First-principles data

triclinic Na₂₀Ag₄PbGe₇Se₂₈ in P1, #1 / HSEsol / magnetic moment per atom 0.00 μB per atom
wurtzite GaN in P63mc, Sn on Ga's site next to interstitial F / r²SCAN / charge-state transition level (+/0) referenced to the VBM -0.33 eV
cubic Fe₆Zn₂B in Fm3̄m, #225 / r²SCAN / ε″ (interband, 3 eV) 15 / ε″ (interband, 5 eV) 5.5
monoclinic Ge₇Si₂C₃ in Cm, #8, Vac_C⁰ center (site 3 of 3), relative to the pure elements, supercell of 36 atoms / PET-OMAD-S (machine-learned potential) / defect formation enthalpy ΔH_f -0.75 eV
Sc4Mg3Rh in P4/mmm / r²SCAN / DOS at the Fermi level 0.79 per eV per atom
tetragonal VMo₂Rh₉ in P4/mmm, #123 / r²SCAN / abs(C_Q) for Mo 0.171 MHz / maximum molybdenum nuclear quadrupole resonance (NQR) frequency 0.051 MHz
C5FeSe5 in C2/c, +1% biaxial strain in the (100) plane / r²SCAN / theoretical minimum direct band gap 1.855 eV
rhombohedral Ca₄Ag₂ZnIn in R3̄m, #166 / r²SCAN / ⟨V_Bader⟩(Ca) 15.3 Å³ / ⟨V_Bader⟩(Ag) 35.5 Å³ / ⟨V_Bader⟩(Zn) 33.6 Å³ / ⟨V_Bader⟩(In) 40.0 Å³